crystal & symmetry & functional & remark & result \\
\hline
HgMg₂Te₃ & Cmc2₁ & r²SCAN & - & unit cell volume (Z = 4) 824.9 Å³; volume per atom 34.37 Å³ \\
Pb5CdSn2Se8 & Cm & PET-OMat-S (machine-learned potential) & - & volume of the unit cell (32 atoms) 918.8 Å³ \\
GaSc₂In₃Cu₆O₁₂ & P-31m & PBEsol & - & unit-cell volume 308.8 Å³; number of formula units Z 1; volume per atom 12.87 Å³ \\
Sc4GaN5 & C2/m & PBE & - & unit-cell volume 223.6 Å³; number of formula units Z 2 \\
FeNaS₂ & C2/m & HSE06 & not the ground state; doubtful: it relaxed to a cell whose proportions differ from the given one's by over 8% & unit cell volume (Z = 4) 294.6 Å³ \\
InSnI2Br & Cm & PBEsol & - & volume of the conventional unit cell (20 atoms) 758.7 Å³; volume per atom 37.94 Å³ \\
HgPb₂Br₆ & P-1 & rev-vdW-DF2 & - & cell volume (9 atoms) 298.3 Å³; volume per atom 33.14 Å³ \\
Mo₆GeSi₂ & P-62m & HSEsol & - & volume of the conventional unit cell 129.2 Å³; number of formula units Z 1 \\
hexagonal magnesium diboride & - & r²SCAN & - & conventional cell volume (3 atoms) 28.64 Å³; volume per atom 9.548 Å³ \\
C₁₀H₁₀Au₂Cl₂N₂O₂ & P-1 & r2SCAN+D3(BJ) & - & unit cell volume (56 atoms) 701.7 Å³; volume per atom 12.53 Å³ \\
Mo₂Hf₂C₃ & C2/m & PBEsol & - & cell volume 174.5 Å³; number of atoms in the cell 14; volume per atom 12.47 Å³ \\
Bi₂SbTe₃ & P-3m1 & HSE06+D3 & - & unit cell volume (12 atoms) 380.3 Å³ \\
Pd₂Sc & Fddd & r²SCAN & - & conventional cell volume (24 atoms) 397.7 Å³ \\
Ge₇TaTe₁₆ & I-4 & r2SCAN+rVV10 & - & conventional cell volume (48 atoms) 1622 Å³; volume per atom 33.80 Å³ \\
NbAu2 & P6/mmm & MACE-MPA-0 (a learned potential that was trained on PBE), at its own relaxed structure and not DFT's & - & unit cell volume (Z = 1) 52.50 Å³ \\
C14 Be2W & P63/mmc & PET-OMAD-S (machine-learned potential) & - & unit cell volume (Z = 4) 123.7 Å³ \\